[r²SCAN] Ba4AgCuO6 [Cmcm]: hole Frohlich coupling = 2.69, hole polaron binding = 109 meV, hole polaron mass = 2.3 m_e, mean longitudinal polar phonon = 39 meV
[r²SCAN] tetragonal Sn₂CdBeP₄ [I4̄]: hole Frohlich coupling = 0.203, hole polaron binding = 8.2 meV, hole polaron mass = 0.34 m_e, mean longitudinal polar phonon = 40 meV
[r2SCAN+rVV10 and r2SCAN] monoclinic C₆H₄Cu₂N₄S₂ [P2₁/c]: hole Frohlich coupling = 1.36, hole polaron binding = 30 meV, hole polaron mass = 2.4 m_e, mean longitudinal polar phonon = 22 meV
[r²SCAN] TlGe3TaO9 [P-6c2]: hole Frohlich coupling = 8.71, mean longitudinal polar phonon = 45 meV
[r2SCAN+rVV10 and r2SCAN] monoclinic SnGe₂F₈ [C2/m]: hole Frohlich coupling = 8.27, mean longitudinal polar phonon = 42 meV
[r²SCAN] rhombohedral lanthanum(III) selenate [R3̄c]: hole Frohlich coupling = 13.8, mean longitudinal polar phonon = 48 meV
[r²SCAN] monoclinic Ca₃Sr₂P₄ [P2₁/c]: hole Frohlich coupling = 1.51, hole polaron binding = 48 meV, hole polaron mass = 1.1 m_e, mean longitudinal polar phonon = 31 meV
[r²SCAN] MgAl2TiO6 [R3]: hole Frohlich coupling = 4.17, hole polaron binding = 420 meV, hole polaron mass = 9.3 m_e, mean longitudinal polar phonon = 95 meV
[r²SCAN] orthorhombic zinc tantalate [Imm2]: hole Frohlich coupling = 3.49, hole polaron binding = 284 meV, hole polaron mass = 4.3 m_e, mean longitudinal polar phonon = 78 meV
[r2SCAN+rVV10 and r2SCAN] monoclinic Al₃AsSe₃ [Cm]: hole Frohlich coupling = 1.12, hole polaron binding = 45 meV, hole polaron mass = 1.4 m_e, mean longitudinal polar phonon = 37 meV
[r²SCAN] UO2Cl2 [Pnma]: hole Frohlich coupling = 3.18, hole polaron binding = 126 meV, mean longitudinal polar phonon = 37 meV
[r2SCAN+rVV10 and r2SCAN] trigonal MoW₂S₆ [P3m1]: hole Frohlich coupling = 0.006, hole polaron binding = 0.27 meV, hole polaron mass = 0.81 m_e
[r²SCAN] delafossite copper tantalum nitride [R3̄m]: hole Frohlich coupling = 0.675, hole polaron binding = 35 meV, hole polaron mass = 0.43 m_e, mean longitudinal polar phonon = 52 meV
[r²SCAN] Hf3O3N2 [Cmc21]: hole Frohlich coupling = 2.95, hole polaron binding = 250 meV, hole polaron mass = 5.8 m_e, mean longitudinal polar phonon = 81 meV
[r2SCAN+rVV10 and r2SCAN] hexagonal WTeSe [P6̄m2]: hole Frohlich coupling = 0.044, hole polaron binding = 1.2 meV, hole polaron mass = 0.64 m_e